First-principles data

Q: What does DFT (r2SCAN) give for Zr2PdAuCu2In2 (space group P-4m2, No. 115)?
A: The density of states within about 0.2 eV of the Fermi level is 0.211 states/eV per atom.

Task: estimate the DFT (LDA) result for the (110) surface of Nb3Cr (space group Fm-3m) (6.7 Å film) (remark: doubtful).
Answer: density of states within about 0.2 eV of the Fermi level 1.372 states/eV per atom

Q: What does SCAN give for HfTiPd2W2 (space group Imm2, No. 44) (+2.25% strain along [010], no Poisson relaxation)?
A: The density of states within about 0.2 eV of the Fermi level is 1.036 states/eV per atom.

Task: estimate the r²SCAN+SOC result for LaOs2Ga2C (space group P4/mmm, No. 123).
Answer: density of states within about 0.2 eV of the Fermi level 0.523 states/eV per atom

Q: What does vdW-DF2 give for Ti2Ru4PtAl3 (space group R3m, No. 160)?
A: The density of states within about 0.2 eV of the Fermi level is 0.368 states/eV per atom.

Q: What does DFT-PBEsol give for B2Al2P3Sb (space group R3m)?
A: The density of states within about 0.2 eV of the Fermi level is 0.255 states/eV per atom.

Task: estimate the MS2 result for PtCu3 (space group P4/nmm, No. 129).
Answer: density of states within about 0.2 eV of the Fermi level 0.512 states/eV per atom

Q: What does DFT (r2SCAN) give for MoW6Al (space group P4/mmm, No. 123)?
A: The density of states within about 0.2 eV of the Fermi level is 0.540 states/eV per atom.

Q: What does GAM give for Ba2RuCdN (space group P4/mmm, No. 123) (lattice fixed to that of Ba2RuZnN)?
A: The density of states within about 0.2 eV of the Fermi level is 0.593 states/eV per atom.

Task: estimate the DFT-PBEsol result for TiAgAl5 (space group P4/mmm).
Answer: density of states within about 0.2 eV of the Fermi level 0.384 states/eV per atom, shear modulus (Hill average) 49.88 GPa, Young's modulus (Hill average) 128.0 GPa, elastic constant C11 167.3 GPa, elastic constant C12 52.00 GPa and elastic constant C13 82.71 GPa

Q: What does DFT (r2SCAN) give for La3Zn4Si2 (space group P-62m) (on the lattice of Sc3Zn4Si2)?
A: The density of states within about 0.2 eV of the Fermi level is 0.420 states/eV per atom, the shear modulus (Hill average) is 58.84 GPa, the Young's modulus (Hill average) is 159.0 GPa, the elastic constant C11 is 204.9 GPa, the elastic constant C12 is 135.3 GPa and the elastic constant C13 is 173.4 GPa.

Task: estimate the r²SCAN+SOC result for Sc3IrGa5 (space group P-62m, No. 189).
Answer: density of states within about 0.2 eV of the Fermi level 0.310 states/eV per atom